DFT results

1. ScCa2TaO6 (space group Pmm2): MACE-MPA-0 (machine-learned potential) unit cell volume (10 atoms) 136.1 Å³
2. Br6 Cd1 Cs2 Sr1 (space group Fm-3m, No. 225): DFT-HSE06 cell volume V 1540 Å³, number of atoms in the cell 40, volume per atom 38.50 Å³
3. Co1 In1 Ni2 Sb1 (space group P3m1, No. 156): r2SCAN+rVV10 unit-cell volume (5 atoms) 75.48 Å³, volume per atom 15.10 Å³
4. CsTaWN4 (space group I-4): r2SCAN+rVV10 unit cell volume 324.7 Å³, number of atoms in the cell 14
5. S2 Se2 W1 Zr1 (space group P3m1, No. 156): rVV10 conventional cell volume 132.2 Å³, number of formula units Z 1, volume per atom 22.04 Å³
6. Hf2Mn3Ir (space group R-3m): HSEsol (remark: not the ground state) unit cell volume (hexagonal axes, 18 atoms) 293.7 Å³, volume per atom 16.32 Å³
7. Ba4 Pd1 (space group Fdd2, No. 43): MACE-MPA-0 (machine-learned potential) conventional cell volume 2185 Å³, number of formula units Z 8, volume per atom 54.62 Å³
8. F6 In1 Rb2 Sc1 (space group Fm-3m, No. 225): SevenNet-0 (machine-learned potential) cell volume (Z = 4) 812.2 Å³
9. C1 Nb1 (space group P63/mmc, No. 194): RPBE cell volume 53.41 Å³, number of formula units Z 2
10. Mn1 Ru1 Tc3 V3 (space group R-3m, No. 166): DFT-r2SCAN unit-cell volume (hexagonal axes, Z = 3) 324.0 Å³
11. B6 Hf2 Li1 Mg1 (space group R3m, No. 160): DFT-r2SCAN cell volume (hexagonal axes, 30 atoms) 330.0 Å³, volume per atom 11.00 Å³
12. gamma-TiAl (space group P4/mmm): DFT (LDA) cell volume (Z = 1) 30.41 Å³